crystal	symmetry	system	measured	functional	remark	result
CrNi₃O₁₂Se₂	No. 2	-	-	r²SCAN+rVV10	-	ρ 4.73 g cm⁻³; energy relative to the most stable decomposition products -3 meV atom⁻¹; cohesive energy per atom 4.41 eV atom⁻¹
non-crystalline SiTaOxNy (Si:Ta = 95:5, O:N = 75:25)	-	-	-	a learned potential	-	mass density 2.771 g cm⁻³; atomic density (N) 73.414 atoms/nm³; ⟨CN_cation⟩ 4.043
mercury indium selenide (HgIn₁₄Se₁₄)	No. 146	-	-	DFT-PBEsol	-	ρ 5.35 g cm⁻³; energy relative to the most stable decomposition products 33 meV atom⁻¹
Hf-Zn-In-Al compound Hf₄ZnIn₁₀Al	No. 99	-	-	r²SCAN+rVV10	-	ρ 9.77 g cm⁻³; energy relative to the most stable decomposition products 60 meV atom⁻¹; cohesive energy per atom 3.86 eV atom⁻¹; DOS at the Fermi level 0.24 per eV per atom
Na3TlF6	P21/c	-	-	DFT-r2SCAN	-	ρ 4.64 g cm⁻³; energy relative to the most stable decomposition products 7 meV atom⁻¹; cohesive energy per atom 3.67 eV atom⁻¹
strontium lanthanum telluride (Sr₃La₂Te₁₀)	No. 139	-	-	rev-vdW-DF2	-	ρ 6.08 g cm⁻³; energy relative to the most stable decomposition products 73 meV atom⁻¹; DOS at the Fermi level 0.34 per eV per atom
lithium copper antimonide (Li₂CuSb)	No. 129	-	-	DFT-r2SCAN	-	ρ 5.13 g cm⁻³; energy relative to the most stable decomposition products 74 meV atom⁻¹; cohesive energy per atom 2.83 eV atom⁻¹
chromium silicide (Cr₂Si)	No. 139	-	-	DFT-r2SCAN	-	ρ 6.24 g cm⁻³; energy relative to the most stable decomposition products 130 meV atom⁻¹; cohesive energy per atom 3.95 eV atom⁻¹; DOS at the Fermi level 1.03 per eV per atom
lanthanum vanadium oxide (La₁₁V₄O₂₆)	No. 2	-	-	DFT-r2SCAN	-	ρ 5.43 g cm⁻³; energy relative to the most stable decomposition products -6 meV atom⁻¹; cohesive energy per atom 6.77 eV atom⁻¹; DOS at the Fermi level 0.22 per eV per atom
non-crystalline Ta₀.₆₆Zr₀.₂₂Si₀.₁₂O₂.₃₃	-	-	-	r²SCAN+rVV10	a learned potential made the glass	mass density 6.507 g cm⁻³; Young's modulus (Y) 87.156 GPa; ⟨CN_cation⟩ 5.549; average bond length 1.965 Å; energy of formation -3.130 eV atom⁻¹
potassium scandium sulfide (KScS₂)	No. 166	-	-	r²SCAN+rVV10	-	ρ 2.71 g cm⁻³; energy relative to the most stable decomposition products -102 meV atom⁻¹; cohesive energy per atom 4.88 eV atom⁻¹
Sc-Zr compound Sc₄Zr	No. 87	-	-	DFT-r2SCAN	-	ρ 3.68 g cm⁻³
non-crystalline Al₀.₇₄La₀.₁₇Si₀.₀₉O₁.₅₄₅	-	-	-	r²SCAN+rVV10	a learned potential made the glass	mass density 3.793 g cm⁻³; Young's modulus (Y) 124.987 GPa; ⟨CN_cation⟩ 4.939; average bond length 1.974 Å; energy of formation -3.309 eV atom⁻¹
UTi2O6	C2/m	-	density = 6.35 g/cm³ (brannerite, single crystal)	r²SCAN+U	-	ρ 6.30 g cm⁻³
non-crystalline Ga₀.₀₇Ge₀.₂₁Te₀.₂₉₅S₀.₄₂₅	-	-	-	a learned potential	-	mass density 3.938 g cm⁻³; atomic density (N) 33.206 atoms/nm³; ⟨r⟩ 2.639
magnesium gallium oxide (Mg₅Ga₂O₈)	No. 164	spin-unpolarized	-	DFT-r2SCAN	-	ρ 4.42 g cm⁻³; cohesive energy per atom 5.12 eV atom⁻¹
non-crystalline B₀.₃₉Al₀.₃₄Si₀.₂₇O₁.₆₃₅	-	-	-	r²SCAN+rVV10	a learned potential made the glass	mass density 2.241 g cm⁻³; Young's modulus (Y) 59.437 GPa; ⟨CN_cation⟩ 3.674; average bond length 1.598 Å; energy of formation -2.837 eV atom⁻¹
Cu4MnSe4	C2/m	-	-	DFT-r2SCAN	-	ρ 6.32 g cm⁻³; energy relative to the most stable decomposition products 116 meV atom⁻¹; cohesive energy per atom 3.46 eV atom⁻¹; DOS at the Fermi level 0.29 per eV per atom
titanium vanadium zinc carbide (TiV₂ZnC₂)	No. 166	-	-	DFT-r2SCAN	-	ρ 5.82 g cm⁻³; energy relative to the most stable decomposition products 23 meV atom⁻¹; cohesive energy per atom 5.72 eV atom⁻¹; DOS at the Fermi level 0.51 per eV per atom
Ni-Au compound NiAu₃	No. 123	-	-	r²SCAN+rVV10	-	ρ 17.43 g cm⁻³; energy relative to the most stable decomposition products 54 meV atom⁻¹; cohesive energy per atom 4.03 eV atom⁻¹; DOS at the Fermi level 0.21 per eV per atom
WRu3Co2	P-6m2	-	-	DFT-r2SCAN	-	ρ 12.68 g cm⁻³; avg. NN distance r_NN 2.581 Å; a-axis length 2.699 Å; lattice parameter c 12.55 Å; mean distance d_avg of the 12 nearest atoms from the W site 2.702 Å
perovskite O₃PrV	-	-	density = 6.759 g/cm³ (perovskite, from unit-cell volume)	r²SCAN+U	-	ρ 6.61 g cm⁻³; energy relative to the most stable decomposition products -116 meV atom⁻¹
Na3Ba7Pt2	Cmmm	-	-	DFT-r2SCAN	-	ρ 3.87 g cm⁻³; energy relative to the most stable decomposition products 9 meV atom⁻¹; cohesive energy per atom 2.79 eV atom⁻¹; DOS at the Fermi level 0.69 per eV per atom
AsBiSe₂Te	No. 160	-	-	r²SCAN+rVV10	-	ρ 6.81 g cm⁻³; energy relative to the most stable decomposition products 10 meV atom⁻¹; cohesive energy per atom 2.94 eV atom⁻¹
A15 V3Ga	Pm-3n	-1.5% biaxial strain in the (001) plane	unstrained V3Ga (Pm-3n): density = 6.64 g/cm³ (x-ray lattice parameters)	DFT-PBEsol	-	ρ 7.072 g cm⁻³; avg. NN distance r_NN 2.369 Å; smallest first-neighbour distance of vanadium 2.220 Å; first-shell V bond distance (max.) 2.965 Å; out-of-plane strain ε_⊥ for the (001) orientation 2.298 %
titanium tantalum nitride (Ti₃Ta₃N₇)	No. 146	-	-	DFT-r2SCAN	-	ρ 9.49 g cm⁻³; cohesive energy per atom 7.07 eV atom⁻¹; DOS at the Fermi level 0.17 per eV per atom
Ge₅OSe₄	No. 14	-	-	DFT-r2SCAN	-	ρ 4.99 g cm⁻³; energy relative to the most stable decomposition products 65 meV atom⁻¹; cohesive energy per atom 3.63 eV atom⁻¹
potassium sodium neptunium oxide (KNaNpO₃)	No. 51	-	-	DFT-r2SCAN	-	ρ 5.07 g cm⁻³; energy relative to the most stable decomposition products 233 meV atom⁻¹; cohesive energy per atom 4.87 eV atom⁻¹; DOS at the Fermi level 0.25 per eV per atom
non-crystalline Zn₀.₅₈Ga₀.₃₂Si₀.₁O₁.₂₆	-	-	-	r²SCAN+rVV10	a learned potential made the glass	mass density 5.01 g cm⁻³
Mn2CoPt2Fe3	Amm2	-	-	DFT-r2SCAN	-	ρ 11.31 g cm⁻³; avg. NN distance r_NN 2.536 Å; a-axis length 4.174 Å; unit-cell parameter b 6.000 Å; lattice parameter c 8.518 Å; mean distance d_avg of the 12 nearest atoms from the Fe site 2.702 Å
non-crystalline Hf₀.₈₈La₀.₁₂O₁.₉₄	-	-	-	r²SCAN+rVV10	a learned potential made the glass	mass density 9.02 g cm⁻³
titanium tantalum carbide (TiTa₃C₄)	No. 221	-	-	DFT-r2SCAN	-	ρ 12.17 g cm⁻³; energy relative to the most stable decomposition products 1 meV atom⁻¹; cohesive energy per atom 8.19 eV atom⁻¹; DOS at the Fermi level 0.29 per eV per atom